DFT results

We ran DFT (r2SCAN) on RbSrBr₃(001) surface in Pnma and found that its surface energy γ is 0.25 J m⁻².
When Pt₂SnSb₃(001) surface in P2₁ is calculated with DFT (r2SCAN), the surface energy γ is 0.76 J m⁻².
We ran r2SCAN+rVV10 on the (110) surface of chalcopyrite CdSnP2 in I-42d and found that its surface energy γ is 0.83 J m⁻².
When Ta₃Nb₈(001) surface in C2/m (6.2 Å film) is calculated with rev-vdW-DF2 (remark: doubtful: it includes the strain energy of another functional's geometry), the surface energy γ is 2.81 J m⁻².
We ran r2SCAN+rVV10 on CdIn₆As₄Se₄(110) surface in F4̄3m (remark: may be polar) and found that its surface energy γ is 0.63 J m⁻².
When W₂FeB₂(112) surface in Immm is calculated with DFT (r2SCAN), the surface energy γ is 3.15 J m⁻².
We ran r2SCAN+SOC on the (100) surface of Cu3In in I4/mmm (9.5 Å film) (remark: doubtful: it includes the strain energy of another functional's geometry) and found that its surface energy γ is 1.31 J m⁻².
When Mg₂NiTa₂O₈(001) surface in C2/c (top layer a half layer of O, then O, a half layer of O and O) is calculated with r2SCAN+U, the surface energy γ is 1.35 J m⁻².
When Li₃MoN₃(110) surface in Cc is calculated with DFT (r2SCAN), the surface energy γ is 0.73 J m⁻².
When the (10-11) surface of BaPo in P63/mmc is calculated with r2SCAN+rVV10, the surface energy γ is 0.56 J m⁻².
When the (001) surface of Sc3Hf2N4 in C2/m (20.2 Å film) is calculated with PET-OMAD-S (machine-learned potential), the surface energy γ is 1.80 J m⁻².
When La₂Sc₂O₅(011) surface in Imma (top layer a half layer of ScO₂, then La) is calculated with DFT (r2SCAN), the surface energy γ is 1.45 J m⁻².
We ran DFT (r2SCAN) on α-Si₃N₄(213̄1) surface in P31c (remark: may be polar) and found that its surface energy γ is 3.02 J m⁻². In experiments on Si3N4 (phase not stated), the mean surface energy is 1.8 J/m² (powder, clean, not oxidised).
We ran r2SCAN+rVV10 on the (101) surface of tetragonal InTe in I4/mcm (ending in half a plane of In over Te) and found that its surface energy γ is 0.51 J m⁻².
When Ag₂MgSiSe₄(230) surface in Pc is calculated with r2SCAN+rVV10 (remark: perhaps lowered by a distortion), the surface energy γ is 0.43 J m⁻².
When Sc₂GeSe₄(111) surface in Fd3̄m is calculated with r2SCAN+rVV10, the surface energy γ is 0.59 J m⁻².